crystal & space group & case & method & result & measured \\
\hline
YHg & Pm$\bar{3}$m & - & revPBE & formation energy per atom -0.8 eV/atom & - \\
Cs$_{3}$AgSe & Pnma & - & r²SCAN & average volume per atom 57 A^3/atom & - \\
Pb2Fe(CN)6 & P-3 & compare: mixture & RPBE & RPBE equilibrium volume 18.50 A^3/atom; E$_{form}$ (GGA-RPBE) 0.212 eV/atom & - \\
MgIr$_{4}$Al$_{3}$ & P4/mmm & - & r²SCAN & formation energy per atom -0.9 eV/atom & - \\
CsLi$_{5}$Te$_{2}$Cl$_{2}$ & C222 & - & PBE & crystal density 3.10 g/cm3; energy relative to competing phases 61 meV atom⁻¹; atomization energy per atom 2.99 eV/atom & - \\
fluorite-type titanium(II) hydride & - & - & PBEsol & cell parameter a 4.376 Å; crystal density 3.954 g/cm3; average distance from each atom to its closest neighbor 1.895 Å & a = 4.44 Å (fcc), density = 3.75 g/cm³ (fcc) \\
Ba2Ge5Si & Amm2 & - & r2SCAN+rVV10 & formation energy per atom -0.4 eV/atom & - \\
Mg$_{4}$ZnCdO$_{6}$ & Pm & - & r²SCAN & cell parameter a 5.290 Å; b-axis lattice constant 3.042 Å; c 7.486 Å & - \\
As4O6 & I-43m & - & r2SCAN+rVV10 & net magnetic moment μ 0.0 μB/atom & - \\
NaBa$_{2}$WO$_{5}$(OH) & Cm & - & r²SCAN & net magnetic moment μ 0.0 μB/atom & - \\
TaSiAs & P4/nmm & - & PBEsol & electrical resistivity due to phonon scattering at 300 K along the least resistive direction 34.33 micro-ohm cm; ratio of the resistivity along the least conductive direction to that along the most conductive 1.16; phonon-limited electrical resistivity at 77 K from the Ziman formula 5.20 micro-ohm cm; phonon-limited TCR at 300 K 0.377 % per K; Drude transport lifetime τ$_{tr}$ at T = 300 K 17.7 fs; ħω_p (PBEsol) 2.71 eV & - \\
fluorite-type CoSi2 & Fm-3m & -0.75% uniaxial strain along [001] & PBEsol & crystal density 5.110 g/cm3; average distance from each atom to its closest neighbor 2.299 Å; shortest bond length from Si to its first coordination sphere 2.299 Å; largest Si–ligand distance in the first coordination shell 2.299 Å; avg. transverse strain ε$_{T}$ 0.283 % & unstrained CoSi2 (cubic, Fm-3m): density = 4.954 g/cm³ \\